MgRu (P6_3/mmc) by DFT-r2SCAN (remark: the magnetic order is undecided) => magnetic moment 0.00 μB per formula unit
PbMg15Te8S8 (C2) by HSEsol => magnetic moment per formula unit 0.00 μB
Nb2TcRhAs2 (Pmn2_1) by DFT-r2SCAN => magnetic moment 0.00 μB/formula unit
rutile chromium dioxide by vdW-DF-C09 => total spin moment per formula unit 2.00 μB
VTlF3 (Pm-3m) by AM05 => total magnetic moment 0.00 μB per formula unit
CaNi2Ga3 (Cmcm) by DFT-PBE => total spin moment per formula unit 0.00 μB
VClF (C2/m) by r2SCAN+U+rVV10 => magnetic moment per formula unit 0.00 μB
beta-chromium phosphate by PBE0 (remark: not the ground state) => net moment per formula unit 3.0 μB
HfTiMn3Al (R3m) by DFT-r2SCAN => net moment 1.51 μB/formula unit
Ta2CP (P63/mmc) by DFT-r2SCAN => net magnetic moment 0.00 μB/formula unit
Pt8NiPd (P4/m) by DFT (LDA) (remark: another spin order may be lower) => total spin moment per formula unit 1.42 μB
Hf2TaVS4Se4 (C2/m) by MS0 (remark: another spin order may be lower) => total spin moment 2.00 μB per formula unit
Fe7Ga (I4/mmm) by PBEsol+SOC => magnetic moment 16.32 μB per formula unit
Pt5Ni3 (R-3m) by DFT-r2SCAN (remark: another spin order may be lower) => total spin moment per formula unit 3.85 μB
CsLiFeCrV2O9 (P21/m) by DFT-r2SCAN => total spin moment 0.00 μB/formula unit
Ag3SbSe4 (I-42m) by HSE06+D3 => total spin moment per formula unit 0.00 μB